First-principles data

[r2SCAN meta-GGA] Ba2PuOsO6 (Fm-3m): unit cell volume (40 atoms) = 603.2 Å³
[r2SCAN meta-GGA] Na2TiGeO5 (P4/nmm): unit cell volume (18 atoms) = 226.8 Å³
[r2SCAN+D4] tolbachite (CuCl2) (C2/m): unit cell volume = 129.8 Å³, number of atoms in the cell = 6
[DFT (PBEsol)] Mg2RhIn (Cmcm): unit cell volume (16 atoms) = 279.1 Å³
[r2SCAN+D3(BJ)] Y3NbO7 (Cmcm): unit cell volume (44 atoms) = 568.6 Å³, volume per atom = 12.92 Å³
[DFT (PBE)] LiFe2O2N (Cmc21): unit cell volume = 274.8 Å³, number of atoms in the cell = 24
[r2SCAN meta-GGA] Ba2PdIrO6 (C2/m): unit cell volume (Z = 2) = 300.0 Å³, volume per atom = 15.00 Å³
[r2SCAN meta-GGA] NaSbF6 (Fm-3m): unit cell volume (32 atoms) = 575.7 Å³
[optB88-vdW] Gd5Si3 (P63/mcm): unit cell volume = 406.4 Å³, number of atoms in the cell = 16, volume per atom = 25.40 Å³
[r2SCAN+D4] C2H6N10O2 (P-1): unit cell volume (20 atoms) = 175.2 Å³, volume per atom = 8.760 Å³
[DFT (PBEsol)] InB3N2P2 (Amm2): unit cell volume (Z = 2) = 192.2 Å³
[r2SCAN meta-GGA] Bi2MnTiO6 (R3): unit cell volume (hexagonal axes, Z = 3) = 392.4 Å³, volume per atom = 13.08 Å³
[r2SCAN+rVV10] Mn2ScSbO6 (R3): unit cell volume (hexagonal axes) = 343.5 Å³, number of formula units Z = 3, volume per atom = 11.45 Å³
[DFT (PBEsol)] FeCo3Zn4 (P4/mmm): unit cell volume (8 atoms) = 93.56 Å³
[r2SCAN meta-GGA] In2AlSb3 (P3m1): unit cell volume (Z = 1) = 199.5 Å³, volume per atom = 33.24 Å³
[PET-OMAD-S (machine-learned potential)] In2PN (R3m): unit cell volume (hexagonal axes, Z = 3) = 242.0 Å³